Computed values

Ba2Pd5Sn4 in Fmmm / r2SCAN meta-GGA / per-atom electron population of the occupied Sn(5p) states 2.9 / centroid of the occupied Sn 5p PDOS (E_F = 0) -2.91 eV
Y2TiPt3Al4 in P-4m2, neutral Al-on-Pt antisite (8-fold site), 30-atom cell / r2SCAN meta-GGA / mean outward relaxation of the nearest neighbours around the defect 0.037 Å / max. displacement of host atoms 0.071 Å
MgV₂Ir₃Sb₃ in Cc / r2SCAN with spin–orbit coupling / spin splitting of the valence band 57 meV / SOC-induced conduction-band spin splitting 0.00 meV / CB spin-splitting coefficient α 0.05 eV Å
tantalum oxynitride (11-1)/KHgF₃ (100) interface / r2SCAN+rVV10 / work of interfacial separation 1.62 J/m^2 / shortest interatomic distance across the interface 2.04 Å / interface dipole Δ 1.48 eV
MnTe₂ in P-3m1 / r2SCAN meta-GGA / middle principal plasma frequency normalised by the highest 1 / flat-surface absorptance averaged over the solar spectrum 50 % / visible light transmission (VLT) at 10 nm film thickness 35 % / Q_LSP (−ε′/ε″) at 633 nm 0.03 / R(633 nm) 52 % / reflectance difference between polarizations at 633 nm 2 points
U₂Co₃Ge in P6₃/mmc / r2SCAN meta-GGA / V_zz at the Co nucleus -2.61 ×10²¹ V/m² / Co-site field-gradient asymmetry parameter 0.44 / magnitude of C_Q(Co) 26.5 MHz / maximum cobalt nuclear quadrupole resonance (NQR) frequency 5.57 MHz / V_zz at the Ge nucleus -1.62 ×10²¹ V/m² / Ge-site field-gradient asymmetry parameter 0.00
ZrAg₂In₄ in P4/mmm / DFT-LDA / D(E) averaged from about 0.2 eV below to about 0.2 eV above E_F 0.308 states/eV per atom
Bi2TiO5 in C2/c / r2SCAN meta-GGA / static ε_r 35.0